Computed values

| Compound | Symmetry | Method | Average Bader charge of Mn [e] | Average Bader charge of Fe [e] | Average Bader charge of Ga [e] | Average Bader charge of O [e] |
|---|---|---|---|---|---|---|
| Mn$_2$FeGaO$_6$ | #1 | r2SCAN+U | 1.84 | 1.90 | 1.99 | -1.26 |